First-principles data

DFT (PBE) predicts that Pb2SO5 (space group C2/m, no. 12) has a cell volume of 532.5 Å³ and a number of formula units Z of 4.
DFT (r2SCAN) predicts that LiMg3Pb2 (space group Pn-3m, no. 224) has a unit cell volume (Z = 2) of 314.5 Å³.